Dy2Se2S in Immm, no. 71 by r2SCAN+rVV10 → maximum acousto-optic figure of merit M_2 for longitudinal waves 40.22 10⁻¹⁵ s³/kg, maximum Brillouin figure of merit n⁷p²/(ρv) 1257.8 10⁻⁹ m² s/kg, pressure coefficient of the mean refractive index 25.94 10⁻³ per GPa, maximum stress-optic constant C 16.31 per TPa